According to r²SCAN+rVV10, titanium tetrafluoride (TiF₄) (P1̄) has a bulk modulus K of 20 GPa.